Calculated properties

r2SCAN with HSE06 band edges gives a sulfur monovacancy in monoclinic NdEr3S6 in No. 11 (site 2e at 0.48 0.25 0.11) (remark: further charges may be stable; 4f levels left out) a transition level ε(2+/+) measured from the VBM of 1.64 eV, a transition level ε(2+/+) measured down from the CBM of 0.16 eV, a transition level ε(+/0) measured from the VBM of 1.76 eV and a donor ionization energy (+/0) of 0.04 eV. DFT (r2SCAN) predicts that trigonal AgMgAlCl6 in No. 163 has an energy above the convex hull of 29 meV/atom, a cohesive energy of 3.42 eV/atom and a crystallographic density Dx of 3.09 g cm⁻³. DFT (r2SCAN) predicts that tetragonal SrAgSeF(102) surface in No. 129 (AgF termination above Se) has a height of occupied surface states above the valence-band maximum (VBM) of 0.48 eV and a mean tensile surface stress (τ11 + τ22)/2 of 0.5 N/m. DFT (PBEsol) gives orthorhombic W3Mo5 in No. 69 a cell volume per atom of 15 Å³ per atom. DFT (r2SCAN) gives orthorhombic La3Co2Ge7 in No. 65 a magnetic polarization J of 0.056 T and a spin polarization at EF of -18 %. DFT (r2SCAN) predicts that hexagonal Zr6VSb2 in No. 189 has a mean Bader atomic volume of zirconium of 18.6 Å3, a mean Bader atomic volume of vanadium of 23.2 Å3 and a mean Bader atomic volume of antimony of 31.4 Å3. r2SCAN+rVV10 gives Pa2Br5 in P21/m an in-plane effective electron mass m*e,∥ of 13 m0, an electron density-of-states effective mass of 14 m0, an effective density of states at the conduction band edge at 300 K of 1.3e+21 cm^-3, an energy separation to the next conduction band of the same spin of 0.00 eV, a hole mass of 7.5 m0 and a mh* (∥ layers) of 5.8 m0. HSE06+SOC predicts that the In0.0625Al0.5625Ga0.375N/In0.125Al0.4375Ga0.4375N interface grown on GaN(0001) (remark: this method failed a lab check: barrier for holes) has a VBM of the first layer relative to the second layer of -0.064 eV. r2SCAN+SOC predicts that monoclinic Na2In2GeS6 in No. 9 has a spin-splitting energy ΔE (VB) of 6 meV, an α (VB spin splitting) of 0.12 eV Å and a conduction-electron spin splitting of 0.00 meV. When unstrained CaMoO4 (powellite, I41/a) is measured, the refractive index is 1.97 (at 589 nm, anisotropic crystal). HSE06+BSE gives scheelite-type CaMoO4 in I41/a (+1.6% biaxial strain in the (100) plane) a binding energy of the lowest zero-momentum exciton of 1.468 eV, a lowest bright exciton energy of 3.922 eV and a n_BSE(589 nm) of 2.067. DFT (r2SCAN) gives hexagonal CePtIn in No. 189 a maximum ρλ over the transport axes of 29.0 ×10⁻¹⁶ Ω m² and a degree of transport spin polarisation of -46 %. r2SCAN+U predicts that CsGaUI6 in P-31c has a 5f orbital population per U atom (occupied states) of 2.8, a U 5f-band center vs. VBM (occupied states) of -1.15 eV, a 5p orbital population per I atom (occupied states) of 5.3 and an I 5p-band center vs. VBM (occupied states) of -1.72 eV. DFT (r2SCAN) predicts that hexagonal PdAuAl in No. 189 has a maximum ρλ over the transport axes of 19.3 ×10⁻¹⁶ Ω m². DFT (r2SCAN) predicts that hexagonal MnFeSi in No. 189 has a cell volume per atom of 12 Å³ per atom. r2SCAN+rVV10 gives the interface between Ni(111) and SiO2(110) (rutile structure) an interfacial separation of 1.81 Å. DFT (r2SCAN) gives Fe2CuGe2 in Pmma a K0 of 119 GPa. DFT (r2SCAN) gives tetragonal V2WMn3 in No. 123 an unscreened free-carrier plasma energy ħω_p of 4.77 eV, a smallest eigenvalue of the unscreened plasma frequency tensor of 4.36 eV, a lowest plasmon excitation energy of 16.39 eV, an αs (opaque sample) of 43 %, a luminous transmittance of a 10 nm thick film of 24 % and a width of the hyperbolic region of 0.00 eV. hybrid DFT (HSE06) gives yttrium substituting for calcium in rhombohedral Ca4NiO6 in No. 167 (site 18e at 0.37 0 0.25) (remark: further charges may be stable) a transition level ε(+/0) measured from the VBM of 1.63 eV and a donor ionization energy (+/0) of 1.41 eV. DFT (r2SCAN) gives BaCa(BO3)F in Cm (remark: signs depend on the cell's orientation) a SHG coefficient d32 of -0.95 pm/V, a SHG coefficient d31 of 0.94 pm/V, a SHG coefficient d11 of 0.22 pm/V, a SHG coefficient d13 of -0.14 pm/V, a SHG coefficient d12 of -0.13 pm/V and a SHG coefficient d33 of 0.04 pm/V. r2SCAN shifted to the HSE06 gap gives rhombohedral Rb2LiNp3O12 in No. 166 a direct absorption edge (α = 1 μm⁻¹) of 3.24 eV, a theoretical absorption onset relative to the band gap of 0.44 eV, a direct absorption edge (α = 10 μm⁻¹) of 3.31 eV, a direct absorption coefficient at 589 nm of 0.00 per μm and a maximum theoretical PV efficiency for a 0.5-micrometer-thick absorber (direct absorption only) of 3.5 %. DFT (r2SCAN) gives orthorhombic Ni6Rh5Cu in No. 65 a mean Bader atomic volume of nickel of 10.6 Å3, a mean Bader atomic volume of rhodium of 14.4 Å3 and a mean Bader atomic volume of copper of 10.9 Å3. hybrid DFT (HSE06) gives alpha-hafnium oxide phosphate in No. 12 a theoretical band gap of 6.8 eV. r2SCAN+SOC gives Y2CuPdO6 in P21/c a spin part of the magnetisation of 0.10 T. DFT (PBEsol) gives a neutral mercury monovacancy (site 2 of 2) in rhombohedral HgZn3S4 in No. 160 (48-atom cell, from the pure elements) an energy of formation of 1.8 eV. r2SCAN+U shifted to the HSE06 gap gives monoclinic Co3Ti3Te2O16 in No. 8 a long-wavelength index of refraction of 2.22, an electronic contribution to the dielectric constant of 4.95, a refractive index n (λ = 589 nm) of 2.41, an optical birefringence (λ → ∞) of 0.277, a Δn at 589 nm of 0.414 and a direct absorption edge (α = 1 μm⁻¹) of 1.73 eV. r2SCAN+U predicts that monoclinic K2Co2PdO6 in No. 12 has an energy above the convex hull of 0.0 meV/atom and a crystallographic density Dx of 4.89 g cm⁻³. DFT (r2SCAN) predicts that cubic ScCo4Ru in No. 216 has a CIE L* of 82, an a* of 3, a b* coordinate in CIELAB colour space of 1 and a CIELAB chroma C* of 3. DFT (r2SCAN) gives tetragonal Th3Si2 in No. 127 an electronic density of states N(EF) with SO coupling of 0.77 per eV per atom. DFT (r2SCAN) predicts that tetragonal Y3NbRu4 in No. 123 has an unscreened free-carrier plasma energy ħω_p of 5.02 eV, a smallest eigenvalue of the unscreened plasma frequency tensor of 3.98 eV, a lowest plasmon excitation energy of 11.39 eV, an αs (opaque sample) of 42 %, a luminous transmittance of a 10 nm thick film of 25 % and a width of the hyperbolic region of 0.00 eV. DFT (r2SCAN) predicts that orthorhombic CsCa2TaO5 in No. 71 (on the lattice of RbCa2TaO5) (remark: without LO-TO splitting) has a maximum zone-center phonon frequency (no LO-TO splitting) of 737 cm-1. DFT (PBEsol) gives tetragonal Pd3Au(100) surface in No. 139 (3.9 Å film) an electronic density of states near the Fermi level (within about 0.2 eV) of 1.937 states/eV per atom. r2SCAN+U gives orthorhombic FeAlO3 in No. 33 an enthalpy of formation of -2.5 eV/atom.